Within r2SCAN, Sr3BiO6 in P21/c is found to have an average atomic basin volume of strontium from Bader analysis of 17.1 Å³, an average atomic basin volume of bismuth from Bader analysis of 12.4 Å³ and an average atomic basin volume of oxygen from Bader analysis of 16.2 Å³. Within r2SCAN, NiRuY2Zn in Imm2 is found to have an average atomic basin volume of yttrium from Bader analysis of 16.0 Å³, an average atomic basin volume of nickel from Bader analysis of 19.6 Å³, an average atomic basin volume of ruthenium from Bader analysis of 25.7 Å³ and an average atomic basin volume of zinc from Bader analysis of 18.2 Å³. Ba3Ag2Ga9 in Immm was studied in r2SCAN, where its average atomic basin volume of barium from Bader analysis equals 25.3 Å³, its average atomic basin volume of silver from Bader analysis equals 23.2 Å³ and its average atomic basin volume of gallium from Bader analysis equals 22.0 Å³. Within r2SCAN, Ti6Ni16Si7 in Fm-3m is found to have an average atomic basin volume of titanium from Bader analysis of 10.5 Å³, an average atomic basin volume of nickel from Bader analysis of 12.4 Å³ and an average atomic basin volume of silicon from Bader analysis of 11.2 Å³. Within r2SCAN, Ba3In4Sr7 in C2/m is found to have an average atomic basin volume of barium from Bader analysis of 39.0 Å³, an average atomic basin volume of strontium from Bader analysis of 28.7 Å³ and an average atomic basin volume of indium from Bader analysis of 73.2 Å³. Within r2SCAN, Na6O5Sn in I4mm is found to have an average atomic basin volume of sodium from Bader analysis of 8.6 Å³, an average atomic basin volume of tin from Bader analysis of 12.2 Å³ and an average atomic basin volume of oxygen from Bader analysis of 18.6 Å³. CaGeF6 in P312 was studied in r2SCAN, where its average atomic basin volume of calcium from Bader analysis equals 12.1 Å³, its average atomic basin volume of germanium from Bader analysis equals 5.4 Å³ and its average atomic basin volume of fluorine from Bader analysis equals 15.0 Å³. Within r2SCAN, V6CrAl in Amm2 is found to have an average atomic basin volume of vanadium from Bader analysis of 12.8 Å³, an average atomic basin volume of chromium from Bader analysis of 14.7 Å³ and an average atomic basin volume of aluminum from Bader analysis of 14.2 Å³.